DFT results

Within DFT-r2SCAN, orthorhombic Sc4Se5Y in Immm is found to have a T_vis of a 10 nm film of 77 %, a hyperbolic bandwidth of 0.00 eV and an average imaginary part of the interband relative permittivity (800–2500 nm) of 3.3. Within DFT-r2SCAN, SrAg3Cd2 in P6/mmm is found to have a T_vis of a 10 nm film of 48 %, a hyperbolic bandwidth of 0.00 eV and an average imaginary part of the interband relative permittivity (800–2500 nm) of 33. hexagonal Mg6Sc2Zr in P6/mmm was studied in DFT-r2SCAN, where its T_vis of a 10 nm film equals 32 %, its hyperbolic bandwidth equals 0.00 eV and its average imaginary part of the interband relative permittivity (800–2500 nm) equals 36. Within r2SCAN+U, tetragonal BaMn2O5Y in P4/mmm is found to have a T_vis of a 10 nm film of 95 %, a hyperbolic bandwidth of 1.09 eV and an average imaginary part of the interband relative permittivity (800–2500 nm) of 0.04. Within DFT-r2SCAN, orthorhombic Ag2Ca3 in Immm is found to have a T_vis of a 10 nm film of 53 %, a hyperbolic bandwidth of 0.00 eV and an average imaginary part of the interband relative permittivity (800–2500 nm) of 25. Within r2SCAN+rVV10, CsBa2SnS4 in Cmcm is found to have a T_vis of a 10 nm film of 93 %, a hyperbolic bandwidth of 1.34 eV and an average imaginary part of the interband relative permittivity (800–2500 nm) of 0.00. Within DFT-r2SCAN, Sr2MgAu2Zn in Ibam is found to have a T_vis of a 10 nm film of 31 %, a hyperbolic bandwidth of 0.00 eV and an average imaginary part of the interband relative permittivity (800–2500 nm) of 23. Within DFT-r2SCAN, orthorhombic AuCa3 in Cmcm is found to have a T_vis of a 10 nm film of 53 %, a hyperbolic bandwidth of 0.00 eV and an average imaginary part of the interband relative permittivity (800–2500 nm) of 28. Within DFT-r2SCAN, tetragonal CHfInSc2 in P4/mmm is found to have a T_vis of a 10 nm film of 21 %, a hyperbolic bandwidth of 0.00 eV and an average imaginary part of the interband relative permittivity (800–2500 nm) of 3.8. tetragonal BaMn2NdO5 in P4/mmm was studied in r2SCAN+U, where its T_vis of a 10 nm film equals 94 %, its hyperbolic bandwidth equals 1.05 eV and its average imaginary part of the interband relative permittivity (800–2500 nm) equals 0.10. orthorhombic O6P2Sb in Cmcm was studied in DFT-r2SCAN, where its T_vis of a 10 nm film equals 98 %, its hyperbolic bandwidth equals 1.33 eV and its average imaginary part of the interband relative permittivity (800–2500 nm) equals 0.01. rhombohedral Hf3N8ScZr4 in R-3m was studied in DFT-r2SCAN, where its T_vis of a 10 nm film equals 68 %, its hyperbolic bandwidth equals 0.00 eV and its average imaginary part of the interband relative permittivity (800–2500 nm) equals 22. tetragonal ordered Cs0.5Na0.5N2 in I4_1/amd was studied in DFT-r2SCAN, where its T_vis of a 10 nm film equals 99 %, its hyperbolic bandwidth equals 0.55 eV and its average imaginary part of the interband relative permittivity (800–2500 nm) equals 7.3. trigonal AsPtTh in P3m1 was studied in DFT-r2SCAN, where its T_vis of a 10 nm film equals 27 %, its hyperbolic bandwidth equals 0.31 eV and its average imaginary part of the interband relative permittivity (800–2500 nm) equals 6.6.